crystal, space group, theory, result
Al2ZnPt2Si, "P-4m2, #115", r²SCAN, volume of the conventional unit cell 100.2 Å³; number of atoms in the cell 6
NaPb3, Pm-3m, GGA-PBEsol, unit cell volume 114.1 Å³; number of formula units Z 1
ErNa2SbTe4, "P2/m, #10", r2SCAN+rVV10, cell volume V (8 atoms) 247.0 Å³; volume per atom 30.87 Å³
Ba3YInSb4, P212121, HSE, volume of the unit cell 1397 Å³; number of formula units Z 4
C6H5N5, P-1, r2SCAN+rVV10, volume of the conventional unit cell 302.7 Å³; number of atoms in the cell 32
Ta, Im-3m, rSCAN, unit cell volume (2 atoms) 36.10 Å³
AlGa4As5, "Imm2, #44", r²SCAN, conventional cell volume 455.6 Å³; number of formula units Z 2; volume per atom 22.78 Å³
AuLaGe, "P63mc, #186", vdW-DF-C09, unit cell volume (6 atoms) 138.9 Å³
MgLi6Te4, "P-4m2, #115", r²SCAN, cell volume (11 atoms) 274.1 Å³
Al4NiY2Si2, "I4/mmm, #139", GGA-PBEsol, cell volume V 317.0 Å³; number of formula units Z 2; volume per atom 17.61 Å³
Mg7CaSe8, "F-43m, #216", PET-OMAD-S (machine-learned potential), volume of the unit cell (Z = 4) 1738 Å³; volume per atom 27.16 Å³
MnBr2, P63mc, r2SCAN+rVV10, unit cell volume 159.1 Å³; number of atoms in the cell 6; volume per atom 26.52 Å³